DFT results

When the point defect Se_As in triclinic As2 Pt1 Si3 (P1, #1) (1a (0.44, 0.69, 0.31), allowed μ_i giving the lowest defect ΔH_f) is calculated with r²SCAN with HSE06 band edges (remark: further charges may be stable), the formation energy E_f of the defect with charge +1 for a Fermi level at the top of the valence band is 0.21 eV and the formation energy E_f of the defect with charge 0 for a Fermi level at the top of the valence band is 0.96 eV.

We ran r²SCAN with HSE06 band edges on the point defect Zn_i in monoclinic Mg1 O8 Zn7 (Cm, #8) (under the most favorable growth conditions for the defect) (remark: further charges may be stable) and found that its formation energy E_f of the defect with charge +2 for a Fermi level at the top of the valence band is -1.72 eV and its formation energy E_f of the defect with charge 0 for a Fermi level at the top of the valence band is 3.69 eV.

When the point defect V_Se in tetragonal Cd2 Se1 Te1 (P-4m2, #115) (under the most favorable growth conditions for the defect) is calculated with r²SCAN+rVV10 with HSE06 band edges (remark: further charges may be stable), the formation energy E_f of the defect with charge +2 for a Fermi level at the top of the valence band is -0.16 eV, the formation energy E_f of the defect with charge +1 for a Fermi level at the top of the valence band is 1.13 eV and the formation energy E_f of the defect with charge 0 for a Fermi level at the top of the valence band is 1.51 eV.

When the point defect N_Te in rhombohedral As1 Sb1 Se2 Te1 (R3m, #160) (under the most favorable growth conditions for the defect) is calculated with r²SCAN+rVV10 with HSE06 band edges, the formation energy E_f of the defect with charge 0 for a Fermi level at the top of the valence band is 3.07 eV and the formation energy E_f of the defect with charge -1 for a Fermi level at the top of the valence band is 3.07 eV.